DFT (r2SCAN) run on monoclinic In2PSb(010) (P2_1/m), 11.0 Å film finished: mean distance to the nearest neighbour = 2.773 Å, distance between the film's outermost nuclei = 8.919 Å, shortest distance between two atoms = 2.617 Å
DFT (r2SCAN) run on hexagonal FeMn5 (P-62m), +1.12% shear strain between [11-20] and [1-100] finished: mean distance to the nearest neighbour = 2.424 Å, shortest distance from Fe to its first shell of neighbours = 2.420 Å, longest distance from Fe to its first shell of neighbours = 2.469 Å
DFT-PBEsol run on Fe3Ir (R-3m), (0001) surface, 5.1 Å film finished: mean distance to the nearest neighbour = 2.382 Å, distance between the film's outermost nuclei = 3.707 Å, shortest distance between two atoms = 2.358 Å
hybrid DFT (HSE06) run on Ca5S4Se (C2/m), (010) surface, 8.0 Å film finished: mean distance to the nearest neighbour = 2.740 Å, distance between the film's outermost nuclei = 6.443 Å, shortest distance between two atoms = 2.709 Å
DFT (r2SCAN) run on monoclinic SnAg4Pd(010) (C2/m), 6.4 Å film finished: mean distance to the nearest neighbour = 2.790 Å, distance between the film's outermost nuclei = 4.570 Å, shortest distance between two atoms = 2.775 Å
DFT (r2SCAN) run on La2PtSn2 (C2/m), (010) surface, 7.0 Å film finished: mean distance to the nearest neighbour = 2.859 Å, distance between the film's outermost nuclei = 5.091 Å, shortest distance between two atoms = 2.620 Å
DFT (r2SCAN) run on Ti4SbN2S (P-6m2), (11-20) surface, 6.4 Å film finished: mean distance to the nearest neighbour = 2.169 Å, distance between the film's outermost nuclei = 5.672 Å, shortest distance between two atoms = 1.968 Å
DFT (r2SCAN) run on tetragonal Rh2KP2(100) (I4/mmm), 5.8 Å film finished: mean distance to the nearest neighbour = 2.499 Å, distance between the film's outermost nuclei = 4.103 Å, shortest distance between two atoms = 2.230 Å